Simulation summary

Task: estimate the r2SCAN+rVV10 result for the (201) surface of α-GeSe (Pnma) (ending in Se over Se and 2 Ge).
Answer: outer atoms move out from slab middle (Se) 0.04 Å

Task: estimate the r²SCAN result for a (110)-oriented PrB3O6 surface (C2/c) (terminated by O over O and B, from the bulk band edges) (remark: 4f levels left out).
Answer: surface ionization energy 7.89 eV